First-principles data

ZnRuNb₆ in I4/mmm
functional: r2SCAN
unit cell volume (Z = 2): 272.2 Å³

Nb₂ZrHf₂N₅ in R3̄m
functional: MACE-MPA-0 (machine-learned potential)
volume of the conventional unit cell (hexagonal axes, 30 atoms): 344.6 Å³
volume per atom: 11.49 Å³

TaCs₂Cl₆ in Fm3̄m
functional: r2SCAN
cell volume V: 1115 Å³
number of atoms in the cell: 36

Fe₃Ag₂O₂F₇ in Ima2
functional: r2SCAN+U
unit cell volume (Z = 4): 712.3 Å³

Mn₂LuSi₂ in I4/mmm
functional: TM
cell volume (10 atoms): 147.1 Å³
volume per atom: 14.71 Å³

Hf2NbGe2 in P4/mbm
functional: MACE-MPA-0 (machine-learned potential)
conventional cell volume (Z = 2): 179.4 Å³

NbZr in P2₁/m
functional: PBEsol
unit cell volume: 78.40 Å³
number of atoms in the cell: 4

titanium(II) bromide in P3̄m1
functional: r2SCAN+rVV10
volume of the unit cell (Z = 1): 77.88 Å³
volume per atom: 25.96 Å³

ZnAg₂SiS₂Se₂ in C2
functional: MACE-MPA-0 (machine-learned potential)
cell volume V (Z = 2): 371.3 Å³
volume per atom: 23.21 Å³

AgMgCa₂Sr₂ in P1̄
functional: PBEsol
cell volume V: 436.5 Å³
number of formula units Z: 2
volume per atom: 36.38 Å³

Y₂SbSe in Pmmn
functional: r2SCAN
cell volume: 215.4 Å³
number of formula units Z: 2

CuKSe in P6₃/mmc
functional: r2SCAN
unit cell volume (Z = 2): 144.5 Å³

Ni₃Rh in I4/mmm
functional: AM05
unit cell volume: 89.89 Å³
number of atoms in the cell: 8
volume per atom: 11.24 Å³

dilithium cyanamide in I4/mmm
functional: r2SCAN+rVV10
cell volume: 115.0 Å³
number of formula units Z: 2

CdSiSbAs in I2₁2₁2₁
functional: PBEsol
unit cell volume (Z = 4): 428.0 Å³

WY₆O₁₂ in R3̄
functional: HSE06
unit cell volume (hexagonal axes): 765.4 Å³
number of atoms in the cell: 57

gallium monoselenide in Fm3̄m
functional: r2SCAN
volume of the conventional unit cell (Z = 4): 163.7 Å³
volume per atom: 20.47 Å³

FeMn₈Sr₈Na₇H₄₈ in P1
functional: r2SCAN
unit cell volume: 802.8 Å³
number of formula units Z: 1

Al₃Co₄Si in R3
functional: r2SCAN
cell volume V (hexagonal axes, Z = 3): 274.2 Å³
volume per atom: 11.42 Å³

Sn₂Ge₂S₆SeTe in Cm
functional: PET-OMat-S (machine-learned potential)
unit cell volume (24 atoms): 570.4 Å³

La6PTe3S2 in C2/m
functional: r2SCAN+rVV10
cell volume (24 atoms): 713.3 Å³

Ga3BAs4 in P-4m2
functional: r2SCAN
volume of the conventional unit cell: 162.5 Å³
number of formula units Z: 1

YAlB₂O₆ in R3̄
functional: LDA
unit cell volume (hexagonal axes): 282.6 Å³
number of formula units Z: 3

Bi2TeSeCl2 in P3m1
functional: r2SCAN+rVV10
conventional cell volume (6 atoms): 188.0 Å³

InPd in Pm-3m
functional: PBEsol
cell volume V (Z = 1): 34.25 Å³

AgInSi₂O₆ in I4̄2m
functional: r2SCAN
cell volume V (20 atoms): 183.4 Å³

Rh3Bi2S2 in I213
functional: r2SCAN
cell volume V (Z = 4): 563.1 Å³
volume per atom: 20.11 Å³

BiSeI in P2/m
functional: r2SCAN+rVV10
volume of the conventional unit cell (Z = 4): 434.0 Å³

NiK₂As₂ in Cmcm
functional: LDA
unit cell volume (Z = 4): 483.3 Å³
volume per atom: 24.17 Å³

magnesium monoxide in I4/m
functional: r2SCAN+D3(BJ)
unit cell volume: 222.5 Å³
number of formula units Z: 8
volume per atom: 13.90 Å³

perovskite Ni₃MgC
functional: optB86b-vdW
unit cell volume (Z = 1): 54.80 Å³

metallic silver
functional: EAM (force field)
unit cell volume (4 atoms): 68.40 Å³